| compound | space group | theory | volume of the conventional unit cell [Å³] | number of atoms in the cell |
|---|---|---|---|---|
| fcc Y | No. 225 | r²SCAN | 132.6 | 4 |